First-principles data

DFT (r2SCAN) predicts that the (100) surface plane of Al5Ni2Ba [Immm] (Al5Ni2Ba termination above Al5Ni2Ba) has a mean of the two principal surface stresses (tension positive) of 1.4 N/m. DFT (r2SCAN) predicts that the (100) surface of TiW [Fd-3m] (ending in TiW over TiW) has a mean of the two principal surface stresses (tension positive) of 1.7 N/m. DFT (r2SCAN) gives the (101) surface plane of Au2Sr [Imma] (Sr termination above 2 Au) a mean of the two principal surface stresses (tension positive) of 0.8 N/m. DFT (r2SCAN) predicts that the (100) surface plane of CdSiAs2 [P-4m2] (half a plane of SiAs termination above CdAs) has a mean of the two principal surface stresses (tension positive) of 1.0 N/m. DFT (r2SCAN) gives the (100) surface plane of Ga3Co4Ge [P4/mmm] (half a plane of Co termination above Ga3Ge) a mean of the two principal surface stresses (tension positive) of 1.2 N/m. DFT (r2SCAN) predicts that the (110) surface of Cr5Ge3 [I4/mcm] (ending in half a plane of Ge over Cr2Ge) has a mean of the two principal surface stresses (tension positive) of 2.0 N/m. DFT (r2SCAN) gives the (211) surface of InS [I4/mmm] (ending in S over In) a mean of the two principal surface stresses (tension positive) of 0.4 N/m. DFT (r2SCAN) predicts that the (20-3) surface plane of WTi3 [P21/m] (Ti (out of WTi3) termination above Ti2W (out of WTi3) and WTi3) has a mean of the two principal surface stresses (tension positive) of 1.1 N/m. r²SCAN+rVV10 predicts that the (10-1) surface plane of Bi5Y6Se [C2/m] (Bi5Y6Se termination above Bi5Y6Se) has a mean of the two principal surface stresses (tension positive) of 1.3 N/m. DFT (r2SCAN) predicts that the (10-11) surface of Hf3Nb2Ga3 [P63/mcm] (ending in half a plane of Hf over Ga) has a mean of the two principal surface stresses (tension positive) of 2.0 N/m. r²SCAN+U+rVV10 gives the (110) surface of Rb2WCl6 [C2/m] (ending in RbCl3 over W) a mean of the two principal surface stresses (tension positive) of 0.1 N/m. DFT (r2SCAN) gives the (103) surface plane of Pd2SrGe2 [I4/mmm] (Pd termination above Ge) a mean of the two principal surface stresses (tension positive) of 0.3 N/m. DFT (r2SCAN) predicts that the (112) surface plane of Ga3Rh4Ti [P4/mmm] (Ga3Rh4Ti termination above Ga3Rh4Ti) has a mean of the two principal surface stresses (tension positive) of 3.8 N/m. DFT (r2SCAN) predicts that the (100) surface plane of OsTmB4 [Pbam] (B termination above B) has a mean of the two principal surface stresses (tension positive) of 0.1 N/m. r²SCAN+rVV10 predicts that the (20-1) surface of Ba2SrCaSe4 [P2/m] (ending in half a plane of Ba over Se) has a mean of the two principal surface stresses (tension positive) of 0.3 N/m. DFT (r2SCAN) gives the (111) surface plane of B2 AuHo (half a plane of Au termination above Ho) a mean of the two principal surface stresses (tension positive) of 1.6 N/m. DFT (r2SCAN) gives the (112) surface of Ba2Nd2Cu2Ti2O11 [P4/mmm] (ending in Cu over O (out of TiO2), half a plane of Ba2O2, 2 O, TiO (out of TiO2) and Nd2O) (remark: 4f levels left out) a mean of the two principal surface stresses (tension positive) of 0.4 N/m. r²SCAN+rVV10 predicts that the (110) surface plane of C12H12F4O8Zn [P-1] (H termination above H3O3) has a mean of the two principal surface stresses (tension positive) of 0.1 N/m. DFT (r2SCAN) gives the (001) surface plane of Ti2Ba3S7 [I4/mmm] (S termination above Ba) a mean of the two principal surface stresses (tension positive) of 0.5 N/m. DFT (r2SCAN) gives the (103) surface plane of Nb2ZrC3 [Immm] (Nb2ZrC3 termination above Nb2ZrC3) a mean of the two principal surface stresses (tension positive) of 3.0 N/m. DFT (r2SCAN) predicts that the (301) surface of Mg8Ga [I4/mmm] (ending in Mg8Ga over Mg8Ga) has a mean of the two principal surface stresses (tension positive) of 1.2 N/m. DFT (r2SCAN) predicts that the (101) surface of ZrIn2 [I41/amd] (ending in In over In, In and Zr) has a mean of the two principal surface stresses (tension positive) of 2.0 N/m. DFT (r2SCAN) predicts that the (201) surface plane of CuAg2F4 [Cmmm] (F termination above Ag2CuF2) has a mean of the two principal surface stresses (tension positive) of 1.1 N/m. r²SCAN+rVV10 gives the (100) surface plane of CdHg2S3 [Cmc21] (HgS termination above CdS) a mean of the two principal surface stresses (tension positive) of 0.2 N/m.